First-principles data

Crystal, Symmetry, Method, Remark, Total spin moment [μB/formula unit]
V6Pt7, R-3m, OFR2, doubtful; another spin order may be lower, 3.55
Li2SrCrO4, I-42m, r2SCAN, other calculations of this phase find no net moment, 2.0
Sr5Ta4O15, P-3m1, r²SCAN+rVV10, -, 0.00
Sn3Se7, P-3m1, r²SCAN+rVV10, -, 0.00
Hf2Zr2Co2In5, Pbam, r2SCAN, -, 0.00
CsMgPt5Bi2, P4/mmm, r²SCAN+rVV10, -, 0.00
LaFe4Al8, I4/mmm, r2SCAN, -, 0.00
MgCrN2, R-3m, PBEsol, -, 0.00